DFT results

Calculations on AgO in Fm-3m with DFT (r2SCAN) yield a magnetic moment per atom of 0.00 Bohr magnetons per atom.
With DFT-PBEsol, we obtain for H₄TaV₃ in C2/m a magnetic moment per atom of 0.00 Bohr magnetons per atom.
Calculations on CuGe₂MnNi in Pmma with DFT (r2SCAN) yield a magnetic moment per atom of 0.73 Bohr magnetons per atom.
Calculations on HN₃Sr₃Th in Pm3̄m with hybrid DFT (HSE06) yield a magnetic moment per atom of 0.00 Bohr magnetons per atom.
Calculations on BaLu2Se4 in Pnma with r2SCAN+rVV10 yield a magnetic moment per atom of 0.00 Bohr magnetons per atom.
With DFT (r2SCAN), we obtain for thorium oxyselenide (ThOSe) in P4/nmm a magnetic moment per atom of 0.00 Bohr magnetons per atom.
With r2SCAN+rVV10, we obtain for AcRbS₂ in R3̄m a magnetic moment per atom of 0.00 Bohr magnetons per atom.
Calculations on CoNbTe₂ in Cmce with DFT-PBE yield a magnetic moment per atom of 0.00 Bohr magnetons per atom.
Calculations on SiTc₂V in Fm3̄m with DFT (r2SCAN) yield a magnetic moment per atom of 0.00 Bohr magnetons per atom.
With DFT (r2SCAN), we obtain for U4BeBN2 in R3m (remark: the magnetic order is undecided) a magnetic moment per atom of 0.73 Bohr magnetons per atom.
Calculations on Be₄TaV in P6̄m2 with DFT (r2SCAN) yield a magnetic moment per atom of 0.00 Bohr magnetons per atom.
Calculations on RbNiFeCl6 in P312 with DFT (r2SCAN) yield a magnetic moment per atom of 0.78 Bohr magnetons per atom.
With r2SCAN+U, we obtain for nickel tetrafluoride (NiF₄) in I4/mmm a magnetic moment per atom of 0.25 Bohr magnetons per atom.
Calculations on rubidium magnesium chloride (RbMgCl₃) in P6₃/mmc with r2SCAN+rVV10 yield a magnetic moment per atom of 0.00 Bohr magnetons per atom.
With HSE06+D3, we obtain for BaCdBO3 in R-3m a magnetic moment per atom of 0.00 Bohr magnetons per atom.
With r2SCAN+rVV10, we obtain for CaHgNa₂ in P4mm a magnetic moment per atom of 0.00 Bohr magnetons per atom.
With DFT (r2SCAN), we obtain for Ba₃O₉RaTa₂ in P3 a magnetic moment per atom of 0.00 Bohr magnetons per atom.
Calculations on AsNaTe₂Zr₂ in R3̄m with r2SCAN+rVV10 yield a magnetic moment per atom of 0.00 Bohr magnetons per atom.
With r2SCAN+rVV10, we obtain for hexagonal antiperovskite Ba₃NSb in P6₃/mmc a magnetic moment per atom of 0.00 Bohr magnetons per atom.
Calculations on N₂Nd₂S₂Ti in I4/mmm with DFT (r2SCAN) (remark: 4f moments left out) yield a magnetic moment per atom of 0.00 Bohr magnetons per atom.
With DFT (r2SCAN), we obtain for Li2PdP in R3m a magnetic moment per atom of 0.00 Bohr magnetons per atom.
With DFT-PBE, we obtain for LiNbPtZn in F4̄3m a magnetic moment per atom of 0.00 Bohr magnetons per atom.
Calculations on AuH₂Rb in I4/mcm with r2SCAN+rVV10 yield a magnetic moment per atom of 0.00 Bohr magnetons per atom.
Calculations on La₄Sb₈Sn₃ in Amm2 with r2SCAN+rVV10 yield a magnetic moment per atom of 0.00 Bohr magnetons per atom.
Calculations on LiLu₃S₇Si in P6₃ with r2SCAN+rVV10 yield a magnetic moment per atom of 0.00 Bohr magnetons per atom.
With DFT (r2SCAN), we obtain for Ga₃Sc₅ in Pbam a magnetic moment per atom of 0.00 Bohr magnetons per atom.
Calculations on Tl2O in R-3m with r2SCAN+rVV10 yield a magnetic moment per atom of 0.00 Bohr magnetons per atom.
Calculations on AsNb₂S₂ in R3m with DFT (r2SCAN) yield a magnetic moment per atom of 0.00 Bohr magnetons per atom.
Calculations on sodium orthostannate (Na₄SnO₄) in P1̄ with DFT (r2SCAN) yield a magnetic moment per atom of 0.00 Bohr magnetons per atom.
With r2SCAN+rVV10, we obtain for BiAu3I6 in R3 a magnetic moment per atom of 0.00 Bohr magnetons per atom.
With r2SCANh, we obtain for lithium hexahydridoplatinate(IV) (Li₂PtH₆) in Fm3̄m a magnetic moment per atom of 0.00 Bohr magnetons per atom.
With DFT-PBE, we obtain for AlPt in Cmcm a magnetic moment per atom of 0.00 Bohr magnetons per atom.